Calculations on Sr3EuCl8 (space group I4/mmm) with r2SCAN+rVV10 yield an average phonon frequency of the Sr atoms of 109 1/cm, an average phonon frequency of the Eu atoms of 79 1/cm and an average phonon frequency of the Cl atoms of 156 1/cm.
Calculations on electrons in barium yttrium oxide (space group Pnma) with HSE06 + spin-orbit coupling yield an absolute Seebeck coefficient S(T = 900 K) at doping level N = 1e+18 cm⁻³ of -594 μV/K, an absolute Seebeck coefficient S(T = 900 K) at doping level N = 1e+19 cm⁻³ of -397 μV/K, an absolute Seebeck coefficient S(T = 900 K) at doping level N = 1e+20 cm⁻³ of -207 μV/K and an absolute Seebeck coefficient S(T = 900 K) at doping level N = 1e+21 cm⁻³ of -60 μV/K.
With r2SCAN meta-GGA, we obtain for GaZnCu4TiSc (space group P4/mmm) a shear elastic modulus of 51.8 GPa, a modulus of elasticity of 137 GPa, a Poisson's ratio (μ) of 0.32, a D_calc of 7.28 g/cm³, a K of 131 GPa and a universal anisotropy factor AU of 2.0.
Calculations on ZnPd2Nb (space group P4/mmm) with r2SCAN meta-GGA yield a 11 component of the elastic stiffness tensor in Voigt notation of 301 GPa, a 12 component of the elastic stiffness tensor in Voigt notation of 98.3 GPa, a 13 component of the elastic stiffness tensor in Voigt notation of 155 GPa, a 33 component of the elastic stiffness tensor in Voigt notation of 233 GPa, a 44 component of the elastic stiffness tensor in Voigt notation of 106 GPa and a 66 component of the elastic stiffness tensor in Voigt notation of 49.5 GPa.
Calculations on UNd2K2S6 (space group C2/m) with r2SCAN+rVV10 yield a M_tot (excl. 4f) of 0.00 μB per formula unit.
With r2SCAN+U+rVV10, we obtain for NiCoScF7 (space group Cc) a volume per atom of 11.9 Å^3/atom.
With r2SCAN shifted to the HSE06 gap + spin-orbit coupling, we obtain for Bi3BS6 (space group Cmc2_1) a zero-frequency electronic refractive index of 3.57, a high-frequency dielectric constant of 12.7, a real part of the complex refractive index at 589 nm of 4.71, a long-wavelength birefringence of 0.184, a birefringence at 589 nm of 0.398 and an optical absorption edge at 1 μm⁻¹ (direct transitions only) of 1.56 eV.
Calculations on AuOF (space group R-3) (at 600 K) with r2SCAN meta-GGA yield a lattice thermal conductivity of 1.3 W/(m·K), a lattice thermal conductivity κ_pure of isotopically pure material of 1.3 W/(m·K), a phonon thermal conductivity for a grain size of 100 nm of 0.98 W/(m·K), a lattice thermal diffusivity αL of 0.58 mm²/s, a ρc_v of 2.16 MJ/(m³ K) and a mode-heat-capacity-weighted average anharmonic linewidth as a percentage of frequency of 5.0.